Mn2PdO6 in Pnma by r2SCAN+U -> conventional cell volume (Z = 4) 373.7 Å³
ordered Ga0.25Sc0.75N in P-43m by DFT-PBE -> conventional cell volume (8 atoms) 112.1 Å³, volume per atom 14.02 Å³
Y3Au2Ag3 in P-62m by DFT-PBEsol -> conventional cell volume 175.0 Å³, number of atoms in the cell 8
Ruddlesden–Popper Sr3Zr2O7 in Cmc21 by hybrid DFT (HSE06) -> conventional cell volume 705.6 Å³, number of atoms in the cell 48
In2TaNb3Ge4Sb2 in I4mm by SevenNet-l3i5 (machine-learned potential) -> conventional cell volume 464.7 Å³, number of formula units Z 2
Pb2ZrSnO6 in I4mm by SevenNet-l3i5 (machine-learned potential) -> conventional cell volume 293.8 Å³, number of formula units Z 2
Ba3P2 in P-3m1 by DFT (LDA) -> conventional cell volume 167.0 Å³, number of formula units Z 1
LaTeI in Pnma by r2SCAN+D4 -> conventional cell volume 467.9 Å³, number of atoms in the cell 12, volume per atom 38.99 Å³
K2MgHfTe4 in I-42m by PET-OMAD-S (machine-learned potential) -> conventional cell volume (Z = 2) 532.7 Å³, volume per atom 33.29 Å³
α-quartz SiO2 in P3221 by DFT-PBE -> conventional cell volume (9 atoms) 117.0 Å³
CdGePAs in Cc by DFT-PBEsol -> conventional cell volume (Z = 4) 376.6 Å³
MgCd2S2Te in Imm2 by DFT (r2SCAN) -> conventional cell volume 330.9 Å³, number of atoms in the cell 12
LaAuO in P4/nmm by DFT (r2SCAN) -> conventional cell volume 124.0 Å³, number of atoms in the cell 6, volume per atom 20.67 Å³
Re2Ru3Os2Ir5 in Amm2 by DFT (r2SCAN) -> conventional cell volume 337.2 Å³, number of atoms in the cell 24, volume per atom 14.05 Å³
CaCuSn2 in Cmcm by DFT (r2SCAN) -> conventional cell volume 369.9 Å³, number of formula units Z 4
LiSr2AgO4 in P4/mmm by HSE03+SOC -> conventional cell volume 110.6 Å³, number of atoms in the cell 8
Mg2NiAu in Fm-3m by SCAN+rVV10 -> conventional cell volume 238.7 Å³, number of formula units Z 4, volume per atom 14.92 Å³
CuZn2Ga in Cmcm by DFT (r2SCAN) -> conventional cell volume (16 atoms) 230.4 Å³
kesterite-type MgCu2SnSe4 by DFT-PBEsol -> conventional cell volume 377.4 Å³, number of formula units Z 2
Hf4Co in Cmcm by DFT (r2SCAN) -> conventional cell volume 399.0 Å³, number of formula units Z 4
PtAuIn3 in P2/m by DFT-PBEsol -> conventional cell volume (Z = 2) 208.1 Å³
BaSrSn2Te4 in P2/m by PET-OMAD-S (machine-learned potential) -> conventional cell volume 283.1 Å³, number of formula units Z 1, volume per atom 35.39 Å³
La4Ga2Si3Ge3 in C2 by DFT (r2SCAN) -> conventional cell volume 551.0 Å³, number of formula units Z 2, volume per atom 22.96 Å³
Ba3Ni2Al2 in Pbcm by DFT (r2SCAN) -> conventional cell volume 766.4 Å³, number of formula units Z 4